{"formula": "cubic LaAuO", "sg": "P2_13", "xc": "r2SCAN+rVV10", "net magnetic moment μ [μ_B/atom]": 0.00}
{"formula": "K3Nb2AsSe11", "sg": "Cc", "xc": "r2SCAN+rVV10", "net magnetic moment μ [μ_B/atom]": 0.00}